Simulation summary

- KP8 (space group P-1): r2SCAN+rVV10 unit cell volume (Z = 4) 958.0 Å³, volume per atom 26.61 Å³